Calculated properties

ZrCo₃ (R3̄m) / DFT (r2SCAN) / conventional cell volume (hexagonal axes, Z = 9): 480.6 Å³
full-Heusler Ni₂HfSn (Fm3̄m) / rev-vdW-DF2 / conventional cell volume (Z = 4): 243.0 Å³
B₄N₃As (P3m1) / DFT (PBEsol) / conventional cell volume: 59.70 Å³ / number of atoms in the cell: 8
K5TiVOF12 (Cm) / DFT (r2SCAN) / conventional cell volume: 673.2 Å³ / number of formula units Z: 2 / volume per atom: 16.83 Å³